Crystal  Symmetry  System  Theory  Result
TiVSi2  P2/m  -  LAK  density of states within about 0.2 eV of the Fermi energy 0.615 states/eV per atom; mean Fermi speed 3.856 10⁵ m/s
Pd4HfLu3  Cm  -  r2SCAN+SOC  density of states within about 0.2 eV of the Fermi energy 0.537 states/eV per atom
TiHf2Te6  C2/m  +1% (100) biaxial strain  r2SCAN+D3(BJ)  density of states within about 0.2 eV of the Fermi energy 0.260 states/eV per atom; strain energy 0.786 meV per atom; average in-plane stress (σ_xx + σ_yy)/2 (tensile > 0) 0.444 GPa
Nb4VC5  -  (110) film, about 9 Å thick ({321} on the underlying cubic axes), with Mo for the outermost Nb  DFT (PBEsol)  density of states within about 0.2 eV of the Fermi energy 0.492 states/eV per atom